Simulation summary

At the DFT-r2SCAN level, YSc(BO3)2 (R-3) (at 300 K) shows a lattice thermal conductivity κ_L of an individual 100 nm crystallite along the a axis of 6.5 W/(m·K), a lattice thermal conductivity κ_L of an individual 100 nm crystallite along the b axis of 6.5 W/(m·K) and a c-axis κ_ph within one 100 nm crystallite of 4.6 W/(m·K).
At the DFT-r2SCAN level, Na5ErMo4O16 (#88) (at 300 K) shows a lattice thermal conductivity κ_L of an individual 100 nm crystallite along the a axis of 1.2 W/(m·K), a lattice thermal conductivity κ_L of an individual 100 nm crystallite along the b axis of 1.2 W/(m·K) and a c-axis κ_ph within one 100 nm crystallite of 1.2 W/(m·K).
At the DFT-r2SCAN level, CaB6O10 (#14) (at 600 K) shows a lattice thermal conductivity κ_L of an individual 100 nm crystallite along the a axis of 1.3 W/(m·K), a lattice thermal conductivity κ_L of an individual 100 nm crystallite along the b axis of 2.0 W/(m·K) and a c-axis κ_ph within one 100 nm crystallite of 1.6 W/(m·K).
According to DFT-r2SCAN, Zn(IO3)2 (P21) (at 300 K) has a lattice thermal conductivity κ_L of an individual 100 nm crystallite along the a axis of 1.6 W/(m·K), a lattice thermal conductivity κ_L of an individual 100 nm crystallite along the b axis of 0.94 W/(m·K) and a c-axis κ_ph within one 100 nm crystallite of 1.4 W/(m·K).
At the r²SCAN+rVV10 level, BiIn2Se4 (#126) (at 300 K) shows a lattice thermal conductivity κ_L of an individual 100 nm crystallite along the a axis of 0.96 W/(m·K), a lattice thermal conductivity κ_L of an individual 100 nm crystallite along the b axis of 0.96 W/(m·K) and a c-axis κ_ph within one 100 nm crystallite of 1.7 W/(m·K).
According to DFT-r2SCAN, CaMgIn4S8 (#160) (at 600 K) has a lattice thermal conductivity κ_L of an individual 100 nm crystallite along the a axis of 0.90 W/(m·K), a lattice thermal conductivity κ_L of an individual 100 nm crystallite along the b axis of 0.90 W/(m·K) and a c-axis κ_ph within one 100 nm crystallite of 0.85 W/(m·K).
At the r²SCAN+rVV10 level, Cs3Sr2USe6 (#12) (at 300 K) shows a lattice thermal conductivity κ_L of an individual 100 nm crystallite along the a axis of 1.1 W/(m·K), a lattice thermal conductivity κ_L of an individual 100 nm crystallite along the b axis of 1.0 W/(m·K) and a c-axis κ_ph within one 100 nm crystallite of 0.91 W/(m·K).
At the r²SCAN+rVV10 level, CdGa2SnAs4 (#121) (at 600 K) shows a lattice thermal conductivity κ_L of an individual 100 nm crystallite along the a axis of 3.1 W/(m·K), a lattice thermal conductivity κ_L of an individual 100 nm crystallite along the b axis of 3.1 W/(m·K) and a c-axis κ_ph within one 100 nm crystallite of 2.4 W/(m·K).
At the DFT-r2SCAN level, PdSnF6 (#163) (at 300 K) shows a lattice thermal conductivity κ_L of an individual 100 nm crystallite along the a axis of 2.5 W/(m·K), a lattice thermal conductivity κ_L of an individual 100 nm crystallite along the b axis of 2.5 W/(m·K) and a c-axis κ_ph within one 100 nm crystallite of 4.3 W/(m·K).
According to r²SCAN+U, Ti2VO4 (Fdd2) (at 300 K) has a lattice thermal conductivity κ_L of an individual 100 nm crystallite along the a axis of 6.4 W/(m·K), a lattice thermal conductivity κ_L of an individual 100 nm crystallite along the b axis of 5.3 W/(m·K) and a c-axis κ_ph within one 100 nm crystallite of 8.2 W/(m·K).
According to r²SCAN+U, MnSnTeO6 (#150) (at 600 K) has a lattice thermal conductivity κ_L of an individual 100 nm crystallite along the a axis of 2.8 W/(m·K), a lattice thermal conductivity κ_L of an individual 100 nm crystallite along the b axis of 2.8 W/(m·K) and a c-axis κ_ph within one 100 nm crystallite of 2.7 W/(m·K).
According to DFT-r2SCAN, Sr2MgMoO6 (#14) (at 300 K) has a lattice thermal conductivity κ_L of an individual 100 nm crystallite along the a axis of 2.4 W/(m·K), a lattice thermal conductivity κ_L of an individual 100 nm crystallite along the b axis of 2.5 W/(m·K) and a c-axis κ_ph within one 100 nm crystallite of 2.2 W/(m·K).
At the r²SCAN+rVV10 level, PtSnSe4 (#12) (at 300 K) shows a lattice thermal conductivity κ_L of an individual 100 nm crystallite along the a axis of 1.1 W/(m·K), a lattice thermal conductivity κ_L of an individual 100 nm crystallite along the b axis of 13 W/(m·K) and a c-axis κ_ph within one 100 nm crystallite of 11 W/(m·K).
At the DFT-r2SCAN level, K2Be(C2O4)2 (#62) (at 300 K) shows a lattice thermal conductivity κ_L of an individual 100 nm crystallite along the a axis of 0.74 W/(m·K), a lattice thermal conductivity κ_L of an individual 100 nm crystallite along the b axis of 0.85 W/(m·K) and a c-axis κ_ph within one 100 nm crystallite of 1.0 W/(m·K).
According to DFT-r2SCAN, ordered Sr0.8Ca0.2F2 (#87) (at 600 K) has a lattice thermal conductivity κ_L of an individual 100 nm crystallite along the a axis of 2.2 W/(m·K), a lattice thermal conductivity κ_L of an individual 100 nm crystallite along the b axis of 2.2 W/(m·K) and a c-axis κ_ph within one 100 nm crystallite of 2.3 W/(m·K).
At the DFT-r2SCAN level, La3CuSnS7 (#173) (at 300 K) shows a lattice thermal conductivity κ_L of an individual 100 nm crystallite along the a axis of 1.1 W/(m·K), a lattice thermal conductivity κ_L of an individual 100 nm crystallite along the b axis of 1.1 W/(m·K) and a c-axis κ_ph within one 100 nm crystallite of 1.4 W/(m·K).